Computed values

Compound	Space group	System	Functional	Remark	Result
ScSn3Bi5	P4/nmm	-	r2SCAN+rVV10	-	magnetization M 0.00 μB/atom
WNi6Pt2	P-1	-	DFT (r2SCAN)	-	W 5d electron count per atom (filled states) 5.0; barycentre of the filled part of the W 5d band referenced to the Fermi energy -3.70 eV; Ni 3d electron count per atom (filled states) 8.8; barycentre of the filled part of the Ni 3d band referenced to the Fermi energy -1.98 eV; Pt 5d electron count per atom (filled states) 8.9; barycentre of the filled part of the Pt 5d band referenced to the Fermi energy -4.22 eV
Gd3ZnAlS7	P63, No. 173	600 K	DFT (r2SCAN)	-	lattice contribution to the thermal conductivity 0.84 W/(m K); lattice thermal conductivity κl in the absence of isotopic disorder 0.85 W/(m K); phonon thermal conductivity κph in grains of size 100 nm 0.75 W/(m K); thermal diffusivity of the lattice 0.45 mm²/s; volumetric heat capacity at constant volume 1.88 MJ/(m³ K); specific-heat-weighted anharmonic phonon linewidth in percent of frequency 4.5
C18H8N4O2	C2/m, No. 12	+1% axial strain in the [100] direction	r2SCAN+D3(BJ)-ATM	doubtful	hole effective mass (harmonic mean over directions) 1.959 m0